First-principles data

Crystal & Space group & Theory & Calculated onset–gap separation (E$_{onset}$ − E$_{gap}$) [eV] & Absorption threshold for vertical transitions at α = 10 μm⁻¹ [eV] & Optical absorption coefficient for vertical transitions at a wavelength of 589 nm [per μm] & η$_{max}$ of an ideal 0.5 μm thick solar cell (direct transitions only) [%] \\
\hline
tetragonal CsBr$_{2}$F & #123 & r2SCAN+rVV10 shifted to the HSE06 gap & 0.91 & 4.05 & 0.00 & 0.2 \\